| crystal | symmetry | case | functional | remark | result | measured |
|---|---|---|---|---|---|---|
| HfSeS | P3m1 | - | HSE06 with spin-orbit coupling | - | offset of the lowest direct bandgap above the fundamental bandgap (HSE06 hybrid functional with spin–orbit interaction) 0.94 eV; decrease in the HSE06 bandgap on including SOC 0.15 eV | - |
| Ta3B4 | Immm | - | DFT (PBEsol) | without LO-TO splitting | highest phonon wavenumber at q = 0 (without LO–TO splitting) 779 cm^-1 | - |
| ordered YTe<sub>0.2</sub>S<sub>0.8</sub> | #12 | - | r2SCAN meta-GGA | - | yttrium 4d density of states at the Fermi energy per eV per yttrium atom 0.75; tellurium 5s density of states at the Fermi energy per eV per tellurium atom 0.009; tellurium 5p density of states at the Fermi energy per eV per tellurium atom 0.086; sulfur 3p density of states at the Fermi energy per eV per sulfur atom 0.073 | - |
| BaAg2ZrS4 | I222 | - | r2SCAN + SOC | - | thermoelectric power of the undoped crystal parallel to the a axis at 600 K 83 uV/K; thermoelectric power of the undoped crystal parallel to the a axis at 900 K 171 uV/K; Seebeck coefficient S<sub>b</sub> of the undoped material at 600 K 505 uV/K; Seebeck coefficient S<sub>b</sub> of the undoped material at 900 K 428 uV/K; intrinsic Seebeck coefficient along the c axis at 600 K 442 uV/K; intrinsic Seebeck coefficient along the c axis at 900 K 327 uV/K | - |
| GaNiTa | #216 | +2% equibiaxial strain in (001) | HSE06 hybrid DFT | - | mean atomic volume 15.8 Å3/atom | - |
| InAsSe | Pnma | - | r2SCAN+rVV10 | - | formation energy -0.41 eV atom⁻¹ | - |
| V4C3 | Cmmm | - | r2SCAN+rVV10 | - | W<sub>ad</sub> on Mg(0001) (r²SCAN+rVV10) 2.02 J m-2; r2SCAN+rVV10 interfacial energy with Mg(0001) 0.82 J m-2; wetting ratio W<sub>ad</sub>/2γ with Mg(0001) (r²SCAN+rVV10) 1.423 | - |
| Au<sub>3</sub>Co<sub>4</sub>O<sub>12</sub>Y | #204 | - | r2SCAN+U shifted to the HSE06 gap | - | direct optical absorption onset E<sub>onset</sub> at 10 μm⁻¹ 3.48 eV; α at 589 nm (direct transitions only) 0.00 per μm; η<sub>max</sub> of an ideal 0.5 μm thick solar cell (direct transitions only) 5.3 % | - |
| Pd<sub>5</sub>SnTe<sub>2</sub> | #139 | ultrathin sheet, 1 ML | rVV10 | doubtful | E<sub>vac</sub> − E<sub>F</sub> 4.49 eV | - |
| Au<sub>5</sub>Pt | #65 | - | r2SCAN meta-GGA | - | g(E<sub>F</sub>) 0.29 per eV per atom | - |
| Na5C8S2 | Amm2 | no spin | r2SCAN meta-GGA | - | calculated bandgap 0.00 eV | - |
| HoMnO<sub>3</sub> | #185 | - | HSE06 hybrid DFT | - | polycrystalline shear modulus G 82.6 GPa; isotropic Young's modulus 214 GPa; orientation-averaged Poisson's ratio 0.295; C<sub>11</sub> 241 GPa; C<sub>12</sub> 116 GPa; C<sub>13</sub> 133 GPa | - |
| cassiterite (O<sub>2</sub>Sn) | - | vacancy–vacancy complex (VO–VO) | HSE06 hybrid DFT | shallow levels aren't counted | lowest charge at which the defect is stable 2 e | - |
| CuOSeSr | #186 | - | r2SCAN + SOC | - | spin magnetisation 0.08 T | - |
| Ag<sub>3</sub>Au<sub>3</sub>In<sub>2</sub> | #47 | - | r2SCAN meta-GGA | - | nearest-neighbour bond length d(Au–In) 2.90 Å; NN Ag–Ag separation 2.91 Å; nearest-neighbour bond length d(Ag–Au) 2.93 Å | - |
| MnSe | #166 | - | r2SCAN meta-GGA | - | formation energy relative to the convex hull 23 meV per atom; cohesive energy per atom 3.80 eV atom⁻¹; ρ 5.62 g/cm^3 | MnSe (Fm-3m): cohesive energy = 680 kJ/mol (heats of formation); MnSe (cubic, Fm-3m): density = 5.35 g/cm³ |